{"formula": "Ce₆SiO₁₂", "sg": "R3̄, No. 148", "xc": "r²SCAN", "weighted surface energy of the Wulff shape [J/m^2]": 0.62, "fraction of the Wulff shape covered by the predominant {hkl} family [%]": 61, "flatness of the Wulff polyhedron": 1, "Wulff shape elongation": 1.38, "Wulff shape sphericity Ψ": 0.88, "5 nm particle formation energy [eV/atom]": -3.467}
{"formula": "TiBa₄N₄", "sg": "P1̄, No. 2", "xc": "r²SCAN", "weighted surface energy of the Wulff shape [J/m^2]": 0.53, "fraction of the Wulff shape covered by the predominant {hkl} family [%]": 24, "flatness of the Wulff polyhedron": 1.23, "Wulff shape elongation": 1.222, "Wulff shape sphericity Ψ": 0.89, "5 nm particle formation energy [eV/atom]": -0.928}